Calculated properties

HSE06 run on amorphous HfO2, Mn on Hf's site (remark: this method failed its lab check; a learned potential made the glass) finished: site-to-site standard deviation of the ε(0/-1) transition level relative to the valence band maximum = 0.19 eV, site-to-site standard deviation of the ε(-1/-2) transition level relative to the valence band maximum = 0.43 eV